According to r2SCAN meta-GGA, the (10-14) surface of ScNbC2 in R-3m (slab: large) has a H adsorption energy (r2SCAN) of -0.81 eV, a Cl adsorption energy (r2SCAN) of -0.83 eV and a r2SCAN-calculated ΔΔE_ads(H − Cl) of 0.02 eV.
According to r2SCAN meta-GGA, the (0 0 1) facet of VZn2O4 in P4_122, #91 (slab: large) has a H adsorption energy (r2SCAN) of -0.46 eV, a N adsorption energy (r2SCAN) of 2.82 eV and a r2SCAN-calculated ΔΔE_ads(H − N) of -3.283 eV.
At the r2SCAN meta-GGA level, the (1 0 0) facet of AlRhSi in P2_1/m, #11 shows a H adsorption energy (r2SCAN) of -0.544 eV, a r²SCAN adsorption energy of CO of -0.51 eV and a ΔE(H*) − ΔE(CO*) computed with r2SCAN of -0.04 eV.
According to r2SCAN meta-GGA, the (1 1 0) facet of Re2NiO6 in P4_2/mnm, #136 (slab: large) has a H adsorption energy (r2SCAN) of -0.58 eV.